r2SCAN+rVV10 predicts that ClH₂Rb [Pmmn] has a convex hull distance ΔE_hull of 31 meV/atom, a cohesive energy of 2.82 eV atom⁻¹ and a crystal density of 2.37 g/cm3. DFT (r2SCAN) gives BeSe₂Zn [R3m] a convex hull distance ΔE_hull of 42 meV/atom, a cohesive energy of 3.43 eV atom⁻¹ and a crystal density of 4.83 g/cm3. DFT (r2SCAN) predicts that SrScAsO [Pmc21] has a convex hull distance ΔE_hull of 126 meV/atom, a cohesive energy of 5.21 eV atom⁻¹ and a crystal density of 3.74 g/cm3. DFT (r2SCAN) gives Lu₂O₇Ti₂ [P2₁] a convex hull distance ΔE_hull of 0.0 meV/atom, a cohesive energy of 7.06 eV atom⁻¹ and a crystal density of 7.43 g/cm3. Experiment gives Lu2O7Ti2 (Fd-3m) a density of 7290 kg/m³. r2SCAN+U gives sarrabusite (Cl₄CuO₁₂Pb₅Se₄) a convex hull distance ΔE_hull of 0.0 meV/atom, a crystal density of 6.17 g/cm3 and a heat of formation with spin-orbit effects included of -1.137 eV atom⁻¹. Measurements on it find a density of 6.011 g/cm³ (sarrabusite, monoclinic, calculated from X-ray cell). r2SCAN+rVV10 gives CsNaP₃ [Fmmm] a convex hull distance ΔE_hull of 61 meV/atom, a cohesive energy of 3.00 eV atom⁻¹ and a crystal density of 2.92 g/cm3. DFT (r2SCAN) predicts that MnN₂Sr [P2₁/c] has a convex hull distance ΔE_hull of 31 meV/atom, a cohesive energy of 4.46 eV atom⁻¹ and a crystal density of 4.91 g/cm3. r2SCAN+rVV10 predicts that K2TlInBr6 [R3] has a convex hull distance ΔE_hull of 33 meV/atom, a cohesive energy of 2.94 eV atom⁻¹, a crystal density of 4.08 g/cm3 and a heat of formation with spin-orbit effects included of -1.350 eV atom⁻¹. r2SCAN+rVV10 predicts that KSrScBr6 [P-31c] has a convex hull distance ΔE_hull of 36 meV/atom, a cohesive energy of 3.87 eV atom⁻¹ and a crystal density of 3.42 g/cm3. r2SCAN+rVV10 predicts that CsRb2Bi [Fm-3m] has a convex hull distance ΔE_hull of 0.0 meV/atom, a cohesive energy of 1.77 eV atom⁻¹, a crystal density of 4.75 g/cm3 and a heat of formation with spin-orbit effects included of -0.514 eV atom⁻¹. r2SCAN+U predicts that AlGaO₆V₂ [R3] has a convex hull distance ΔE_hull of 48 meV/atom and a crystal density of 5.06 g/cm3. r2SCAN+rVV10 gives Na3CdIn3Br8 [R-3m] a convex hull distance ΔE_hull of 48 meV/atom, a cohesive energy of 2.81 eV atom⁻¹ and a crystal density of 4.10 g/cm3. r2SCAN+U gives Ca₂Co₃O₈ [P6₃mc] a convex hull distance ΔE_hull of 134 meV/atom and a crystal density of 4.25 g/cm3. r2SCAN+U predicts that RbU2O6 [Imma] has a convex hull distance ΔE_hull of 39 meV/atom and a crystal density of 6.22 g/cm3. r2SCAN+rVV10 predicts that Cl₈Cu₂Ga₂Se₇ [C2/c] has a convex hull distance ΔE_hull of 0.0 meV/atom, a cohesive energy of 3.05 eV atom⁻¹ and a crystal density of 3.56 g/cm3. DFT (r2SCAN) predicts that Ge₂O₅Sr [C2/c] has a convex hull distance ΔE_hull of 11 meV/atom, a cohesive energy of 5.22 eV atom⁻¹ and a crystal density of 5.40 g/cm3. r2SCAN+U predicts that Mg14FeAlO16 [Pmmm] has a convex hull distance ΔE_hull of 86 meV/atom and a crystal density of 3.79 g/cm3. DFT (r2SCAN) predicts that Al₂Fe₂Ir₂TiZr [P-4m2] has a convex hull distance ΔE_hull of 74 meV/atom, a cohesive energy of 5.85 eV atom⁻¹, a crystal density of 10.25 g/cm3 and a heat of formation with spin-orbit effects included of -0.699 eV atom⁻¹. DFT (r2SCAN) gives pyrite P₂Pt a convex hull distance ΔE_hull of 0.0 meV/atom, a cohesive energy of 4.94 eV atom⁻¹, a crystal density of 9.10 g/cm3 and a heat of formation with spin-orbit effects included of -0.793 eV atom⁻¹. In the lab, P2Pt (Pa-3) shows a density of 9.01 g/cm³. r2SCAN+rVV10 gives C17H9Cl2NO3Zn [P-1] a convex hull distance ΔE_hull of 237 meV/atom, a cohesive energy of 5.40 eV atom⁻¹ and a crystal density of 1.91 g/cm3. r2SCAN+U+rVV10 gives Cl₆CsHgMo [P312] a convex hull distance ΔE_hull of 46 meV/atom, a crystal density of 3.59 g/cm3 and a heat of formation with spin-orbit effects included of -1.344 eV atom⁻¹. DFT (r2SCAN) predicts that AsBO₅Ra [P3₁21] has a convex hull distance ΔE_hull of 0.0 meV/atom, a cohesive energy of 5.45 eV atom⁻¹, a crystal density of 5.62 g/cm3 and a heat of formation with spin-orbit effects included of -2.357 eV atom⁻¹. r2SCAN+rVV10 predicts that CuGaP2Cl4 [Ccce] has a convex hull distance ΔE_hull of 9 meV/atom, a cohesive energy of 3.32 eV atom⁻¹ and a crystal density of 2.88 g/cm3. r2SCAN+rVV10 gives beta-O₈P₂Pb₃ [R-3m] a convex hull distance ΔE_hull of 5 meV/atom, a cohesive energy of 5.12 eV atom⁻¹, a crystal density of 7.78 g/cm3 and a heat of formation with spin-orbit effects included of -2.021 eV atom⁻¹. In the lab, O8P2Pb3 (C2/c) shows a density of 7.45 g/cm³ and a formation enthalpy of -2594 kJ/mol (298.15 K).